Calculated properties

At the r2SCAN+rVV10 level, non-crystalline Al0.85La0.15Ox (remark: a learned potential made the glass; this method failed its lab check; its conductivities tend to be low) shows a kAF (T = 300 K) of 1.16 W/m-K and a thermal diffusivity (300 K) of 0.496 mm²/s. At the r2SCAN+rVV10 level, non-crystalline indium gallium oxide (Ga/(In+Ga) = 0.29) (remark: a learned potential made the glass; this method failed its lab check; its conductivities tend to be low) shows a kAF (T = 300 K) of 0.778 W/m-K and a thermal diffusivity (300 K) of 0.314 mm²/s. At the r2SCAN+rVV10 level, non-crystalline carbon-hydrogen (55 at.% C and 45 at.% H, mass density 2.090 g cm⁻³) (remark: a learned potential made the glass; the glass is under strong stress; this method failed its lab check; its conductivities tend to be low) shows a kAF (T = 300 K) of 1.28 W/m-K and a thermal diffusivity (300 K) of 0.651 mm²/s. At the r2SCAN+rVV10 level, non-crystalline Si-N (7 at.% N, balance Si, mass density 2.336 g cm⁻³) (remark: a learned potential made the glass; this method failed its lab check; its conductivities tend to be low) shows a kAF (T = 300 K) of 0.787 W/m-K and a thermal diffusivity (300 K) of 0.464 mm²/s.